Calculated properties

r²SCAN+U run on As2 O7 V1 (P21, monoclinic), temperature: 300 K finished: median free path (heat carriers) = 21 nm, median speed (heat carriers) = 2.5 km/s, median lifetime (heat carriers) = 6.9 ps
DFT (r2SCAN) run on TiAl3-type VPd3 finished: density = 10.60 g/cm³, energy above competing phases = -9 meV/atom, cohesive energy = 4.52 eV/atom, states at Fermi level = 0.72 per eV per atom
r²SCAN+rVV10 run on C13H16O3 (P21, monoclinic) finished: electron effective mass = 4.50 electron masses
r²SCAN+U run on Na3NiSiO4(CO3) (P21/m) finished: energy above hull = 40 meV/atom, density = 3.19 g/cm³
DFT (r2SCAN) run on Ag2 Cu1 Ga1 S4 (I-4, tetragonal) finished: nearest neighbours (Cu–S) = 2.26 Å, nearest neighbours (Ga–S) = 2.28 Å, nearest neighbours (Ag–S) = 2.49 Å
DFT-PBEsol run on Al6 Co1 Ir2 Ti3 (Cmmm, orthorhombic), at 5 GPa finished: lowest optical phonon at the zone centre (negative if imaginary) = 107.5 cm⁻¹
PET-MAD-S 1.6 (machine-learned potential) run on Si1 Zn2 (Fm-3m, cubic), ε_biax = +1% in the (001) plane (remark: without LO-TO splitting) finished: highest zone-center phonon = 212 cm⁻¹
DFT (r2SCAN) run on Ba2Ni3Ge2 (Pmma) finished: interband ε2 (3 eV) = 7.8, interband ε2 (5 eV) = 6.0
DFT (r2SCAN) run on H6 Na1 Rh1 Sr1 (F-43m, cubic) finished: vibrational free energy (50 K) = 143 meV/atom, vibrational free energy (100 K) = 142 meV/atom, vibrational free energy (200 K) = 134 meV/atom, vibrational free energy (298 K) = 121 meV/atom, vibrational free energy (600 K) = 57 meV/atom, vibrational free energy (1000 K) = -70 meV/atom
r²SCAN+U run on F4 Fe1 Zn1 (Cmmm, orthorhombic) finished: gap slope with pressure = 18.2 meV/GPa, calculated gap slope with log volume = -2.09 eV, calculated least direct gap slope with log volume = -2.03 eV, log moment slope with log volume = 0.00, hydrostatic bulk modulus = 115 GPa
r²SCAN+rVV10 run on Li2 Mg1 Se2 (P42/nmc, tetragonal) finished: shear modulus = 22 GPa, Young's modulus = 56 GPa
DFT (r2SCAN) run on Ag4ZnAl (Cmmm) finished: elastic constant (C44) = 65.6 GPa, elastic constant (C55) = 5.8 GPa, elastic constant (C66) = 65.9 GPa